Calculated properties

We ran r²SCAN on BaPb(BO3)2 in R-3 and found that its unit cell volume (hexagonal axes) is 412.2 Å³, its number of atoms in the cell is 30 and its volume per atom is 13.74 Å³.